We ran SOGGA on NiRhP (space group F-43m, No. 216) and found that its unit-cell volume is 151.2 Å³ and its number of formula units Z is 4.
We ran DFT (r2SCAN) on CaBaSeS (space group P1, No. 1) and found that its unit-cell volume is 354.0 Å³, its number of formula units Z is 3 and its volume per atom is 29.50 Å³.
When Be (space group Fm-3m, No. 225) is calculated with PET-OMAD-S (machine-learned potential), the unit-cell volume (4 atoms) is 31.69 Å³.
We ran DFT (r2SCAN) on AgCuSb (space group P4/nmm, No. 129) and found that its unit-cell volume (6 atoms) is 110.8 Å³.
We ran DFT (r2SCAN) on Fe2Rb4O3 (space group C2/m, No. 12) and found that its unit-cell volume is 440.8 Å³ and its number of formula units Z is 2.
We ran r2SCAN+rVV10 on BaSe3 (space group Cmcm, No. 63) and found that its unit-cell volume is 529.6 Å³ and its number of atoms in the cell is 16.
We ran DFT-PBE on ZnMgCd2Te4 (space group C2, No. 5) and found that its unit-cell volume is 544.0 Å³ and its number of atoms in the cell is 16.
We ran DFT (r2SCAN) on CeLi2N2 (space group P-3m1, No. 164) and found that its unit-cell volume (5 atoms) is 60.20 Å³ and its volume per atom is 12.04 Å³.
We ran DFT (LDA) on B2 CsCl and found that its unit-cell volume (2 atoms) is 62.23 Å³.
When NiCo2Ge3 (space group Cmmm, No. 65) is calculated with DFT (r2SCAN), the unit-cell volume (12 atoms) is 162.8 Å³.
We ran r2SCAN+rVV10 on mcbirneyite (V2Cu3O8) and found that its unit-cell volume is 151.3 Å³, its number of atoms in the cell is 13 and its volume per atom is 11.64 Å³.
We ran MACE-MPA-0 (machine-learned potential) on SnCaO3 (space group R-3, No. 148) and found that its unit-cell volume (hexagonal axes) is 415.6 Å³ and its number of atoms in the cell is 30.
We ran r2SCAN+D3(BJ) on LuSeF (space group P4/nmm, No. 129) and found that its unit-cell volume is 99.42 Å³ and its number of formula units Z is 2.
We ran MS1 on Al5Ti (space group R-3c, No. 167) and found that its unit-cell volume (hexagonal axes, 36 atoms) is 585.5 Å³ and its volume per atom is 16.26 Å³.
We ran vdW-DF-C09 on Cs2CaZn2Se4 (space group C2/m) and found that its unit-cell volume (Z = 2) is 502.8 Å³ and its volume per atom is 27.94 Å³.
When alpha-quartz SiO2 is calculated with non-SCC DFTB (tight binding), the unit-cell volume (Z = 3) is 110.6 Å³.
We ran PET-OMat-S (machine-learned potential) on NiGa4 (space group I4/mmm) and found that its unit-cell volume is 174.3 Å³ and its number of atoms in the cell is 10.
We ran DFT-PBEsol on Fe2Se3O9 (space group P63/m, No. 176) (remark: not the ground state) and found that its unit-cell volume (28 atoms) is 395.4 Å³ and its volume per atom is 14.12 Å³.
When tetragonal LaVO4 (space group I41/amd) is calculated with vdW-DF-cx, the unit-cell volume (Z = 4) is 365.1 Å³.
We ran PBE+D3(BJ) on TiZrS2Se2 (space group P3m1) and found that its unit-cell volume (6 atoms) is 126.7 Å³ and its volume per atom is 21.12 Å³.
We ran r2SCAN+rVV10 on calcite-type ScBO3 and found that its unit-cell volume (hexagonal axes, 30 atoms) is 298.3 Å³.
When Li2TlP (space group Fm-3m) is calculated with DFT (r2SCAN), the unit-cell volume (16 atoms) is 283.6 Å³.
When Heusler SnPd2Sc (space group Fm-3m, No. 225) is calculated with DFT (r2SCAN), the unit-cell volume is 280.8 Å³, the number of formula units Z is 4 and the volume per atom is 17.55 Å³.
We ran DFT-PBEsol on VTi2ZrO8 (space group Cm, No. 8) and found that its unit-cell volume (Z = 2) is 298.4 Å³.
When LaPt3Si (space group P4mm) is calculated with DFT (r2SCAN), the unit-cell volume (Z = 1) is 93.70 Å³.
When AlFeCo2 (space group Fm-3m, No. 225) is calculated with EAM (force field), the unit-cell volume (16 atoms) is 194.4 Å³.
When BaAgO2 (space group Ama2) is calculated with DFT (r2SCAN), the unit-cell volume (Z = 4) is 280.0 Å³.
When LiInO (space group P4/mmm, No. 123) is calculated with DFT (LDA), the unit-cell volume (Z = 1) is 37.84 Å³.
When FeCo2Ge (space group Fm-3m) is calculated with WC, the unit-cell volume is 182.4 Å³ and the number of formula units Z is 4.
We ran DFT-PBEsol on VRbCl3 (space group P63/mmc, No. 194) (remark: not the ground state; doubtful: the cells may be in different spin or electronic states, so their differences needn't come from the stated change) and found that its unit-cell volume (10 atoms) is 240.9 Å³.
We ran DFT (r2SCAN) on CoMn11Ge4 (space group Pmm2, No. 25) and found that its unit-cell volume (Z = 1) is 220.0 Å³.
When 2H-SiC (space group P63mc, No. 186) is calculated with GFN1-xTB (tight binding), the unit-cell volume (4 atoms) is 45.27 Å³.